Calculated properties

compound & symmetry & theory & r2SCAN harmonic phonon heat capacity at 298 K [J/(mol K)] \\
\hline
AuScSi & F4̄3m, #216 & r²SCAN, harmonic, at constant volume & 68.4 \\